Within r2SCAN+rVV10, SmBi3 in Pm-3m, cubic is found to have a density of 10.75 g/cm³, an energy above competing phases of 127 meV/atom and a states at Fermi level of 0.54 per eV per atom.